Calculated properties

NaSr3Y(PO4)3F (P-3); r2SCAN shifted to the HSE06 gap; refractive index at 589 nm (E ⊥ c) 1.66; n (E ∥ c, λ = 589 nm) 1.65
lanthanum actinium nickel antimonide LaAcNi2Sb2 (#164); DFT (r2SCAN); atomic volume 25 Å^3/atom
CdI2-type SnSe2; r2SCAN+D3(BJ); lowest photon energy hν with α ≥ 10 μm⁻¹ 1.788 eV; reflectance (589 nm) 33.25 %; RI at 589 nm 3.596; 589 nm extinction coefficient 0.652; RI at 193 nm 1.500; 193 nm extinction coefficient 2.727 [lab value: refractive index = 2.88 (along c)]
potassium lanthanum manganese telluride KLaMnTe3 (#63); r2SCAN+rVV10 shifted to the HSE06 gap; refractive index in the long-wavelength limit 2.49; clamped-ion dielectric permittivity ε(∞) 6.21; RI at 589 nm 2.79; long-wavelength refractive-index anisotropy 0.172; birefringence at 589 nm 0.306; E_onset (direct absorption, α = 1/μm) 2.56 eV